Computed values

* tetragonal ordered Mg0.4Zn0.6O [#139]: PBEsol volume of the unit cell 192.1 Å³, number of atoms in the cell 20
* tetragonal UCaSbO2 [#107]: r2SCAN volume of the unit cell (10 atoms) 197.8 Å³
* tetragonal ZrHf4C4 [#87]: r2SCAN volume of the unit cell 252.7 Å³, number of atoms in the cell 18, volume per atom 14.04 Å³
* ZnGaGeAs3 [Cm]: r²SCAN+rVV10 volume of the unit cell 268.6 Å³, number of formula units Z 2